Computed values

According to r²SCAN, Cs₂KLa₃Te₆ (C2/m, monoclinic) has a unit cell volume (Z = 2) of 1024 Å³ and a volume per atom of 42.68 Å³.